Computed values

[PBE+U] NiO/MgO/Ag(100) system with a NiO overlayer at a strain of −1.5%: electron work function = 3.56 eV, E_ord = 72.9 meV, ideal work of separation = 0.322 J/m2
[PBE] Mo(100)|CaO|MnO at +1.5% strain: electron work function = 3.29 eV, E_ord = 52.7 meV, film stress = -2.31 N/m, ideal work of separation = 1.68 J/m2